DFT results

formula	symmetry	theory	result
Rb2TeI6	Fm-3m	r2SCAN+rVV10	unit cell volume (36 atoms) 1550 Å³
hexagonal Fe$_7$Ge$_4$	P$\bar{6}$m2, no. 187	PET-OMat-S (machine-learned potential)	unit cell volume 142.2 Å³; number of formula units Z 1
monoclinic Cu$_2$InAlO$_4$	P2/m, no. 10	GGA-PBEsol	unit cell volume 93.74 Å³; number of formula units Z 1
rhombohedral Rb$_4$PaU$_3$S$_8$	R$\bar{3}$m, no. 166	r2SCAN+rVV10	unit cell volume (hexagonal axes) 1333 Å³; number of formula units Z 3; volume per atom 27.78 Å³
hexagonal MoN	P6$_3$/mmc, no. 194	r²SCAN	unit cell volume (Z = 4) 80.14 Å³; volume per atom 10.02 Å³
orthorhombic MgCaO$_2$	Pmmn, no. 59	r²SCAN	unit cell volume (8 atoms) 93.22 Å³
trigonal SrMg$_5$P$_4$	P$\bar{3}$m1, no. 164	GGA-PBEsol	unit cell volume (10 atoms) 209.5 Å³
orthorhombic MoAu	Cmme, no. 67	vdW-DF3-opt1	unit cell volume 131.1 Å³; number of formula units Z 4
orthorhombic HgBeS$_2$	Pmn2$_1$, no. 31	r²SCAN	unit cell volume 154.1 Å³; number of formula units Z 2
tetragonal TaNbC$_2$	P4/mmm, no. 123	GGA-PBEsol	unit cell volume (4 atoms) 43.85 Å³; volume per atom 10.96 Å³
rhombohedral In$_2$PI	R3m, no. 160	PBE+D3(BJ)	unit cell volume (hexagonal axes) 401.8 Å³; number of formula units Z 3
hexagonal Zr$_3$PdNiCuAl$_3$	P$\bar{6}$, no. 174	HSE	unit cell volume 150.0 Å³; number of atoms in the cell 9; volume per atom 16.66 Å³